Compound	Space group	Functional	Result
SnTa4C2P	P-6m2	GGA-PBEsol	unit cell volume (Z = 1) 114.7 Å³; volume per atom 14.33 Å³
Fe5Li5Si7O24	P1	r²SCAN+U	cell volume V (41 atoms) 560.9 Å³
PbIr	P63/mmc	AM05	unit cell volume (Z = 2) 82.16 Å³
PbCdSSe	R3m	PET-OMAD-S (machine-learned potential)	unit cell volume (hexagonal axes) 286.1 Å³; number of atoms in the cell 12
Ga3NPAs	Imm2	PET-MAD-S 1.6 (machine-learned potential)	volume of the conventional unit cell (12 atoms) 211.9 Å³
YCuO2	C2/m	GGA-PBEsol	volume of the unit cell (8 atoms) 120.5 Å³
rocksalt InN	Fm-3m	SCAN	conventional cell volume (Z = 4) 100.3 Å³
NbOCl2	C2	GGA-PBE	conventional cell volume (16 atoms) 389.9 Å³; volume per atom 24.37 Å³
Cd4HgS5	I-4	MACE-MPA-0 (machine-learned potential)	cell volume 529.5 Å³; number of formula units Z 2
LuVNO	P4/mmm	PET-OMat-S (machine-learned potential)	cell volume V 48.56 Å³; number of atoms in the cell 4
Ge2SeTe	R-3m	GGA-PBE	cell volume (hexagonal axes) 597.0 Å³; number of formula units Z 6; volume per atom 24.87 Å³
Os3FeZr2	P63/mmc	GGA-PBE	conventional cell volume 195.8 Å³; number of formula units Z 2
Zn2RhTa	Cmm2	HSE	unit cell volume 120.3 Å³; number of formula units Z 2
In3Pd2Pt	P4/mmm	HSE	cell volume V (6 atoms) 105.3 Å³
Ba3Bi4O12	Im-3m	r²SCAN	unit cell volume 628.1 Å³; number of formula units Z 2; volume per atom 16.53 Å³
ZrLiRbS3	P21/m	r²SCAN	volume of the unit cell 293.9 Å³; number of formula units Z 2; volume per atom 24.49 Å³